DFT-LDA predicts that Ru (ruthenium metal) (space group #225) has a unit-cell volume (4 atoms) of 52.29 Å³ and a volume per atom of 13.07 Å³. HSE06 hybrid DFT predicts that Pb3CdTeS3 (space group #47) has a unit cell volume of 218.4 Å³ and a number of atoms in the cell of 8.